{"formula": "V2MoCr", "sg": "#44", "xc": "r²SCAN", "Curie temperature TC [K]": 463, "T_ord (mean field) [K]": 771, "Curie–Weiss θ [K]": -881}